When VGe2 (Fddd) is calculated with DFT (r2SCAN), the total magnetization per formula unit is 0.77 μB. We ran DFT (r2SCAN) on Ni5Fe7 (Cmmm, #65) and found that its net moment is 23.9 μB/formula unit. We ran DFT (r2SCAN) on MgDyRbSe3 (Cmcm, #63) (remark: 4f moments left out) and found that its total spin moment is 0.00 μB/formula unit. When spinel Co2GeO4 is calculated with DFT (r2SCAN) (remark: other calculations of this phase find no net moment), the total moment μ_tot is 6.00 μB per formula unit. When MnAs2O4 (P42/mbc, #135) is calculated with DFT (r2SCAN), the magnetic moment is 0.00 μB/formula unit. When Ag4Ni12PdLa6 (Im-3m, #229) is calculated with DFT (PBE), the net moment is 0.00 μB/formula unit. We ran r²SCAN+U on TaNaO3 (C2/m, #12) and found that its total magnetic moment is 0.00 μB/formula unit. We ran r²SCAN+rVV10 on CrIr2O6 (Pnnm) and found that its total magnetic moment is 0.00 μB/formula unit. When Sr2BeO3 (Cmce) is calculated with r²SCAN+rVV10, the total spin moment per formula unit is 0.00 μB. We ran r²SCAN+rVV10 on TeO2 (P212121, #19) and found that its magnetic moment per formula unit is 0.00 μB. When LiFeO5As (P-1, #2) is calculated with r²SCAN+U, the net magnetic moment is 0.00 μB/formula unit. We ran DFT (PBEsol) on Ti4MgO8 (F-43m, #216) and found that its total magnetic moment is 0.00 μB/formula unit. We ran DFT (r2SCAN) on Mo15Se19 (R-3c, #167) and found that its magnetic moment per formula unit is 0.00 μB. When orthorhombic NiEuO3 perovskite is calculated with DFT (PBE), the magnetic moment per formula unit is 5.57 μB. When InPtY (Pnma, #62) is calculated with DFT (r2SCAN), the net moment per formula unit is 0.00 μB. When La2NH3 (I-42d, #122) is calculated with hybrid DFT (HSE06), the net magnetic moment is 0.00 μB per formula unit. When LaLiH2O (Pnma, #62) is calculated with DFT (r2SCAN), the total spin moment is 0.00 μB per formula unit. When FeIr2Al3 (P4/mmm) is calculated with AM05, the total magnetization per formula unit is 0.11 μB. We ran r²SCAN+U on MoCr7Cs24O28 (P1, #1) and found that its net moment is 0.00 μB/formula unit. We ran PBEsol+U+SOC on NaCuMnTe2 (P3m1) (remark: other calculations of this phase find no net moment) and found that its magnetic moment is 5.00 μB/formula unit. We ran r²SCAN+rVV10 on PdCs2F6 (P-3m1, #164) and found that its total moment μ_tot is 0.00 μB per formula unit. We ran MS-PBEl on AgTmSe2 (P212121, #19) (remark: other calculations of this phase find no net moment) and found that its magnetic moment is 1.88 μB per formula unit. We ran DFT (r2SCAN) on Mo2Sc (Fd-3m, #227) and found that its magnetic moment per formula unit is 0.00 μB. When RbScO(CN2) (P4/nmm) is calculated with r²SCAN+rVV10, the magnetic moment is 0.00 μB per formula unit.